{"compound": "BaIn2ZrSe6", "space_group": "P-1", "method": "r²SCAN", "density [g/cm³]": 4.77, "energy above competing phases [meV/atom]": 59, "cohesive energy [eV/atom]": 4.07, "states at Fermi level [per eV per atom]": 0.17}